Ru3Ni2 (Cmmm, no. 65) / r2SCAN / lowest ω_opt(Γ) (< 0 if imaginary) 99.75 1/cm
AgAl4 (R-3m, no. 166), on the lattice of CoAl4 / HSE06 / lowest ω_opt(Γ) (< 0 if imaginary) 95.89 1/cm
LaScGa2 (P4/mmm, no. 123), -1% uniaxial strain along [001] / HISS / lowest ω_opt(Γ) (< 0 if imaginary) 87.05 1/cm
ordered GaTe0.5Se0.5 (R3m, no. 160) / rev-vdW-DF2 / lowest ω_opt(Γ) (< 0 if imaginary) 49.06 1/cm
NiO2 (P63mc, no. 186), +0.75% biaxial strain in the (0001) plane / r2SCAN+D3(BJ) / lowest ω_opt(Γ) (< 0 if imaginary) 36.49 1/cm
BaNiO2 (Cmcm, no. 63), +2.4% shear strain between [001] and [010] / PBEsol / lowest ω_opt(Γ) (< 0 if imaginary) 22.96 1/cm
ordered Ag2Si0.5Ge0.5S3 (Cm, no. 8) / r2SCAN / lowest ω_opt(Γ) (< 0 if imaginary) 13.37 1/cm
ordered Mn2FeGe0.5Si0.5 (P-4m2, no. 115), at 4 GPa / r2SCAN (remark: doubtful) / lowest ω_opt(Γ) (< 0 if imaginary) 137.7 1/cm
TiCoPtGa (I-4m2, no. 119), at 8 GPa / BLYP / lowest ω_opt(Γ) (< 0 if imaginary) 128.2 1/cm
MgSnAs2 (Pna21, no. 33), on the lattice of MgGeAs2 / HSE06 / lowest ω_opt(Γ) (< 0 if imaginary) 32.54 1/cm
β-Ga2O3, -1.5% biaxial strain in the (010) plane / r2SCAN / lowest ω_opt(Γ) (< 0 if imaginary) 111.8 1/cm / mean high-frequency relative permittivity 3.747 / zero-frequency electronic refractive index (directional average) 1.936; vs measured: unstrained Ga2O3 (C2/m): refractive index 1.92 (at 589 nm); unstrained Ga2O3 (β, C2/m): electronic permittivity 3.57
Zn2CdHgS3Se (Amm2), +2.25% biaxial strain in the (100) plane / PET-OMat-S (machine-learned potential) / lowest ω_opt(Γ) (< 0 if imaginary) 31.68 1/cm
Sr2Fe2OS2Cl2 (I4/mmm), +1% uniaxial strain along [001] / MACE-MPA-0 (machine-learned potential) / lowest ω_opt(Γ) (< 0 if imaginary) -55.08 1/cm
CH5NO2 (Pc, no. 7), at 3 GPa / HSE06+D3(BJ) / lowest ω_opt(Γ) (< 0 if imaginary) 56.69 1/cm
Mn5Hg3S8 (P3m1, no. 156) / PBEsol (remark: not the ground state) / lowest ω_opt(Γ) (< 0 if imaginary) 15.78 1/cm
rocksalt ScN (Fm-3m, no. 225), +4.5% uniaxial strain along [111], other dimensions held / LDA / lowest ω_opt(Γ) (< 0 if imaginary) 266.6 1/cm